Computed values

| Compound | Space group | System | Method | Remark | Result | experiment |
|---|---|---|---|---|---|---|
| ScYO3 | No. 11 | in the unit cell of LaScO3 | RS-DDH | - | calculated band gap 5.80 eV | ScYO3 (amorphous): band gap 6.0 eV (film) |
| Ca5V3O12F | P-1 | - | r2SCAN | - | rms displacement along one axis at 298 K (Ca) 0.095 Å; rms displacement along one axis at 298 K (V) 0.077 Å; rms displacement along one axis at 298 K (O) 0.113 Å; rms displacement along one axis at 298 K (F) 0.128 Å | - |
| CuSeO4 | No. 15 | Nb(Se) defect, on 1 of 6 sublattice sites | HSE06 | doubtful: it includes the strain energy of another functional's geometry | substitution energy -4.14 eV | - |
| Pd4Ag4Ge | No. 139 | - | r2SCAN | - | formation energy -0.09 eV/atom | - |